DFT results

r2SCAN gives D022 TiAl3 [I4/mmm] a thermal pressure slope ∂P_th/∂T along a at 300 K of 3.5 MPa/K, a thermal pressure coefficient along the b axis at 300 K of 3.5 MPa/K and a temperature derivative of thermal pressure in the c direction at 300 K of 3.5 MPa/K.

r2SCAN+rVV10 predicts that C10H12S4 [P-1, triclinic] has a stiffness coefficient c44 of 6.5 GPa, a stiffness coefficient c55 of 16.4 GPa, a stiffness coefficient c66 of 8.3 GPa, a stiffness coefficient c14 of 0.6 GPa, a stiffness coefficient c15 of 14.0 GPa and a stiffness coefficient c16 of 1.0 GPa.

PBEsol gives the (211) surface of Nb3Ni3C [Fd-3m] (no spin) a surface energy of 2.7 J m⁻².

r2SCAN predicts that Mn3 Ni12 Si1 [P4/mmm, tetragonal] has a D(E_F) of 0.52 per eV per atom.

PBEsol+D3(BJ) predicts that a sheet of delta-GaSe [P63mc] (1 layer) has a cleavage energy E_cl of 0.5 J m⁻².

r2SCAN+rVV10 gives C16H17ClO2Sn [Cc, monoclinic] a ΔH_f of -0.1 eV per atom.

PBEsol+DMFT gives As2 Hf1 Pd1 Sr1 [I-4m2, tetragonal] a largest screened d-shell local moment in the paramagnetic phase of 0.021 Bohr magnetons and a largest instantaneous d-shell magnetic moment of 0.730 Bohr magnetons.

r2SCAN predicts that Al2 Ge1 La6 [P-62m, hexagonal] has a principal component of the electric field gradient at the aluminum site of 1.13 ×10²¹ V/m², a η of the EFG at Al of 0.00, a magnitude of the Al quadrupole coupling constant of 3.99 MHz, a highest-frequency Al NQR line of 1.20 MHz, a principal component of the electric field gradient at the germanium site of -2.34 ×10²¹ V/m² and a η of the EFG at Ge of 0.00.